Simulation summary

## tetragonal MgK2H4 (I4/mmm, no. 139)
r2SCAN+rVV10 results
volume of the conventional unit cell: 213.4 Å³
number of formula units Z: 2

## orthorhombic NiIrGeSi (Pmn2_1, no. 31)
DFT (PBEsol) results
unit cell volume: 110.2 Å³
number of formula units Z: 2
volume per atom: 13.78 Å³

## SrCdSiS4 (Ama2)
r2SCAN+rVV10 results
unit cell volume: 662.5 Å³
number of formula units Z: 4

## rhombohedral Ga4P3Bi (R3m, no. 160)
DFT (PBEsol) results
cell volume (hexagonal axes): 543.8 Å³
number of formula units Z: 3

## tetragonal Ag2HgI4 (silver tetraiodomercurate(II)) (I-42m, no. 121)
GFN1-xTB (tight binding) results
unit cell volume: 534.7 Å³
number of atoms in the cell: 14

## trigonal TlHgCsCl6 (P312, no. 149)
MACE-MPA-0 (machine-learned potential) results
unit cell volume (9 atoms): 339.3 Å³
volume per atom: 37.70 Å³

## cubic Al5LiO8 (F-43m, no. 216)
r2SCAN+rVV10 results
unit cell volume: 494.5 Å³
number of formula units Z: 4

## GaSeCl (Pnnm)
DFT (r2SCAN) results
cell volume: 319.0 Å³
number of formula units Z: 4